First-principles data

Within r2SCAN+rVV10, NaAs4O6Br [Pnma] is found to have an As 4s orbital occupancy per atom of 1.4, an occupied As 4s band center relative to the valence band maximum of -7.64 eV, an As 4p orbital occupancy per atom of 1.7, an occupied As 4p band center relative to the valence band maximum of -4.55 eV, an O 2p orbital occupancy per atom of 4.9 and an occupied O 2p band center relative to the valence band maximum of -4.02 eV.
Within DFT (r2SCAN), La7Sb [Fm-3m, #225] is found to have a La 5d orbital occupancy per atom of 2.3, an occupied La 5d band center relative to the Fermi level of -1.02 eV, a La 4f orbital occupancy per atom of 0.1, an occupied La 4f band center relative to the Fermi level of -0.69 eV, a Sb 5s orbital occupancy per atom of 1.5 and an occupied Sb 5s band center relative to the Fermi level of -9.15 eV.
KVP4O12 [C2/m, #12] was studied in r2SCAN+U, where its O 2p orbital occupancy per atom equals 4.9 and its occupied O 2p band center relative to the valence band maximum equals -4.54 eV.
NpAl3 [Pm-3m, #221] was studied in DFT (r2SCAN), where its Np 6d orbital occupancy per atom equals 3.4, its occupied Np 6d band center relative to the Fermi level equals -2.60 eV, its Np 5f orbital occupancy per atom equals 4.0, its occupied Np 5f band center relative to the Fermi level equals -1.08 eV, its Al 3p orbital occupancy per atom equals 1.8 and its occupied Al 3p band center relative to the Fermi level equals -2.84 eV.
LiAcNp2N4 [Cmcm, #63] was studied in DFT (r2SCAN), where its Np 5f orbital occupancy per atom equals 3.8, its occupied Np 5f band center relative to the Fermi level equals -1.19 eV, its N 2p orbital occupancy per atom equals 3.9 and its occupied N 2p band center relative to the Fermi level equals -3.01 eV.
Within DFT (r2SCAN), Sc3AgAl3Sn2 [P-62m, #189] is found to have a Sn 5s orbital occupancy per atom of 1.3, an occupied Sn 5s band center relative to the Fermi level of -8.33 eV, a Sn 5p orbital occupancy per atom of 3.1 and an occupied Sn 5p band center relative to the Fermi level of -3.23 eV.
Cd2VO3(PO4) [Cm, #8] was studied in DFT (r2SCAN), where its Cd 4d orbital occupancy per atom equals 9.9, its occupied Cd 4d band center relative to the valence band maximum equals -6.08 eV, its V 3d orbital occupancy per atom equals 2.9, its occupied V 3d band center relative to the valence band maximum equals -3.35 eV, its P 3p orbital occupancy per atom equals 1.0 and its occupied P 3p band center relative to the valence band maximum equals -4.98 eV.
C3H2KN5O5 [P21/c, #14] was studied in r2SCAN+rVV10, where its N 2p orbital occupancy per atom equals 2.9, its occupied N 2p band center relative to the valence band maximum equals -5.58 eV, its H 1s orbital occupancy per atom equals 0.5 and its occupied H 1s band center relative to the valence band maximum equals -8.10 eV.
V2PdN [Pmmn, #59] was studied in DFT (r2SCAN), where its V 3d orbital occupancy per atom equals 3.7, its occupied V 3d band center relative to the Fermi level equals -2.59 eV, its Pd 4d orbital occupancy per atom equals 9.2, its occupied Pd 4d band center relative to the Fermi level equals -3.45 eV, its N 2p orbital occupancy per atom equals 4.1 and its occupied N 2p band center relative to the Fermi level equals -6.60 eV.
Rb2Ag2GeSe4 [Fddd, #70] was studied in r2SCAN+rVV10, where its Ge 4p orbital occupancy per atom equals 2.3, its Se 4p orbital occupancy per atom equals 4.8 and its occupied Se 4p band center relative to the valence band maximum equals -1.93 eV.
Within r2SCAN+U, MgCr4O8 [R-3m, #166] is found to have a Cr 3d orbital occupancy per atom of 4.0, an occupied Cr 3d band center relative to the Fermi level of -2.91 eV, an O 2p orbital occupancy per atom of 5.0 and an occupied O 2p band center relative to the Fermi level of -3.77 eV.
Within DFT (r2SCAN), HfMoGe [Pnma] is found to have a Hf 5d orbital occupancy per atom of 3.1, an occupied Hf 5d band center relative to the Fermi level of -2.70 eV, a Mo 4d orbital occupancy per atom of 5.3, an occupied Mo 4d band center relative to the Fermi level of -2.71 eV, a Ge 4s orbital occupancy per atom of 1.2 and an occupied Ge 4s band center relative to the Fermi level of -9.96 eV.
Sc2Zn17 [R-3m, #166] was studied in DFT (r2SCAN), where its Sc 3d orbital occupancy per atom equals 2.4, its occupied Sc 3d band center relative to the Fermi level equals -1.59 eV, its Zn 3d orbital occupancy per atom equals 10 and its occupied Zn 3d band center relative to the Fermi level equals -7.88 eV.
ScCuAg2 [I-4m2, #119] was studied in DFT (r2SCAN), where its Sc 3d orbital occupancy per atom equals 1.9, its occupied Sc 3d band center relative to the Fermi level equals -2.20 eV, its Cu 3d orbital occupancy per atom equals 9.8, its occupied Cu 3d band center relative to the Fermi level equals -2.88 eV, its Ag 4d orbital occupancy per atom equals 9.8 and its occupied Ag 4d band center relative to the Fermi level equals -5.34 eV.
Cu4ZnFeGe2S8 [Amm2, #38] was studied in DFT (r2SCAN), where its Cu 3d orbital occupancy per atom equals 9.7, its occupied Cu 3d band center relative to the valence band maximum equals -1.98 eV, its Zn 3d orbital occupancy per atom equals 10, its occupied Zn 3d band center relative to the valence band maximum equals -7.40 eV, its Fe 3d orbital occupancy per atom equals 6.4 and its occupied Fe 3d band center relative to the valence band maximum equals -2.99 eV.
Within DFT (r2SCAN), Pa(SeO3)2F [C2/c] is found to have a Pa 6d orbital occupancy per atom of 1.6, an occupied Pa 6d band center relative to the valence band maximum of -3.77 eV, a Pa 5f orbital occupancy per atom of 1.4, an occupied Pa 5f band center relative to the valence band maximum of -2.40 eV, a Se 4p orbital occupancy per atom of 2.0 and an occupied Se 4p band center relative to the valence band maximum of -4.65 eV.